Simulation summary

Calculations on a C_P center in Sr2ZnP2 (Ibam) (defect formation energy minimized over growth conditions) with r²SCAN+rVV10 with HSE06 band edges yield a formation energy for EF in the middle of the band gap of 2.85 eV.